Computed values

W3SbS4Br [P31m, #157] by GGA-PBE => D_calc 6.53 g/cm3, ΔE vs. competing phases 192 meV per atom, crystal binding energy relative to isolated atoms 5.07 eV/atom
β-CuPd by GGA-PBEsol => D_calc 10.86 g/cm3, average nearest-neighbor distance ⟨dNN⟩ 2.565 Å, unit-cell parameter a 2.962 Å, average of the 8 shortest interatomic distances from the Cu site 2.565 Å [experimental value: a = 2.99 Å (CsCl type)]
GaCoCr4Ge2 [I4/mcm, #140] by r²SCAN => D_calc 7.12 g/cm3, ΔE vs. competing phases 27 meV per atom, crystal binding energy relative to isolated atoms 3.72 eV/atom, total DOS at the Fermi energy 0.56 per eV per atom
AuBa [Pm-3m, #221] by GGA-PBE => D_calc 8.55 g/cm3, ΔE vs. competing phases 33 meV per atom, crystal binding energy relative to isolated atoms 3.18 eV/atom, total DOS at the Fermi energy 0.86 per eV per atom
B1 NbC by r²SCAN => D_calc 7.74 g/cm3, crystal binding energy relative to isolated atoms 7.66 eV/atom, total DOS at the Fermi energy 0.35 per eV per atom [experimental value: density = 7.85 g/cm³ (face-centred cubic), cohesive energy = 8.31 eV per atom (NaCl type)]
CeTa4B5 [Cmcm] by GGA-PBE => D_calc 11.83 g/cm3, ΔE vs. competing phases 16 meV per atom, crystal binding energy relative to isolated atoms 7.54 eV/atom, total DOS at the Fermi energy 0.46 per eV per atom
Pd4Th3 [R-3, #148] by r²SCAN => D_calc 11.70 g/cm3, ΔE vs. competing phases 10 meV per atom, crystal binding energy relative to isolated atoms 5.71 eV/atom, total DOS at the Fermi energy 0.69 per eV per atom
Au3NaTe2 [R-3m, #166] by r²SCAN => D_calc 7.47 g/cm3, ΔE vs. competing phases 58 meV per atom, crystal binding energy relative to isolated atoms 2.94 eV/atom
CoAgK2F6 [Fm-3m, #225] by r2SCAN+U => D_calc 3.89 g/cm3
Mn2Y2GeSi [P4mm, #99] by r²SCAN => D_calc 5.46 g/cm3, crystal binding energy relative to isolated atoms 4.57 eV/atom, total DOS at the Fermi energy 0.31 per eV per atom
V2NbNaO8 [P21, #4] by r2SCAN+rVV10 => D_calc 3.78 g/cm3, ΔE vs. competing phases 31 meV per atom, crystal binding energy relative to isolated atoms 6.00 eV/atom
BiTlHg [P3m1, #156] by GGA-PBEsol => D_calc 12.27 g/cm3, total DOS at the Fermi energy 0.43 per eV per atom